Calculated properties

PET-OMat-S (machine-learned potential) predicts that Mg3Cu3Sb4 (space group P-43m, No. 215) has a polycrystalline shear modulus in the Voigt-Reuss-Hill approximation of 7.54 GPa, a Hill Young's modulus EH of 21.56 GPa, a C11 of 62.40 GPa, a C12 of 45.00 GPa, a C44 of 6.86 GPa and a νH of 0.429.
MACE-MPA-0 (machine-learned potential) gives HfZr4CN4 (space group R3m, No. 160) a polycrystalline shear modulus in the Voigt-Reuss-Hill approximation of 148.4 GPa, a Hill Young's modulus EH of 374.1 GPa, a C11 of 452.1 GPa, a C12 of 159.1 GPa, a C13 of 172.4 GPa and a C33 of 428.8 GPa.
MACE-MPA-0 (machine-learned potential) gives Sc2Hf2O7 (space group C2/m, No. 12) (remark: doubtful: the cell is unstable against strain in DFT) a polycrystalline shear modulus in the Voigt-Reuss-Hill approximation of 41.89 GPa, a Hill Young's modulus EH of 113.1 GPa, a νH of 0.349, a polycrystalline longitudinal elastic wave velocity vl of 5.649 km s⁻¹, a transverse acoustic velocity vT in polycrystalline form of 2.717 km s⁻¹ and an elastic Debye temperature θD of 369.8 K.
MACE-MPA-0 (machine-learned potential) gives TiIrO4 (space group I41md) a polycrystalline shear modulus in the Voigt-Reuss-Hill approximation of 64.92 GPa, a Hill Young's modulus EH of 177.0 GPa, a C11 of 392.6 GPa, a C12 of 86.94 GPa, a C13 of 168.8 GPa and a C33 of 310.8 GPa.
MACE-MPA-0 (machine-learned potential) gives SrZrSb (space group I4/mmm, No. 139) a polycrystalline shear modulus in the Voigt-Reuss-Hill approximation of 25.46 GPa, a Hill Young's modulus EH of 64.19 GPa, a C11 of 79.89 GPa, a C12 of 48.65 GPa, a C13 of 29.04 GPa and a C33 of 50.40 GPa.
SevenNet-0 (machine-learned potential) gives IrCo2PdGa4 (space group C2/m, No. 12) (C2/m ordering) (remark: doubtful: this method may have relaxed the cell to another structure than the given one) a polycrystalline shear modulus in the Voigt-Reuss-Hill approximation of 13.71 GPa and a Hill Young's modulus EH of 39.91 GPa.
PET-MAD-S 1.6 (machine-learned potential) predicts that Nb3Ru4In (space group R-3m, No. 166) has a polycrystalline shear modulus in the Voigt-Reuss-Hill approximation of 26.97 GPa, a Hill Young's modulus EH of 77.09 GPa, a C11 of 268.6 GPa, a C12 of 161.9 GPa, a C13 of 128.2 GPa and a C33 of 263.9 GPa.
PET-OMAD-S+D3(BJ) (machine-learned potential) predicts that ordered SnS0.5Se1.5 (space group P2/m, No. 10) (remark: doubtful: it relaxed to a cell whose proportions differ from the given one's by over 8%) has a polycrystalline shear modulus in the Voigt-Reuss-Hill approximation of 21.38 GPa, a Hill Young's modulus EH of 55.21 GPa and a νH of 0.291.